Calculated properties

| compound | symmetry | functional | result |
|---|---|---|---|
| TiTa2Te6 | P-31m | r2SCAN+rVV10 | conventional cell volume 246.0 Å³; number of atoms in the cell 9; volume per atom 27.33 Å³ |
| LaAuIn3 intermetallic | No. 42 | PBEsol | cell volume V (Z = 4) 494.9 Å³; volume per atom 24.74 Å³ |
| Co3CuAl2 intermetallic | No. 99 | optB88-vdW | unit-cell volume 70.24 Å³; number of formula units Z 1; volume per atom 11.71 Å³ |
| Hf2ZnIn intermetallic | No. 123 | r²SCAN | cell volume V 78.01 Å³; number of atoms in the cell 4; volume per atom 19.50 Å³ |
| Hf2SiGeO8 | Imm2 | r²SCAN | cell volume V 252.3 Å³; number of atoms in the cell 24; volume per atom 10.51 Å³ |
| calcium platinum fluoride (CaPtF6) | No. 148 | r²SCAN | conventional cell volume (hexagonal axes) 351.6 Å³; number of formula units Z 3; volume per atom 14.65 Å³ |
| copper iron vanadium sulfide (CuFe2VS4) | No. 111 | r²SCAN | unit cell volume 157.8 Å³; number of atoms in the cell 8; volume per atom 19.72 Å³ |
| vanadium tin oxide (V3SnO8) | No. 3 | PET-OMat-S (machine-learned potential) | cell volume V (Z = 1) 129.2 Å³ |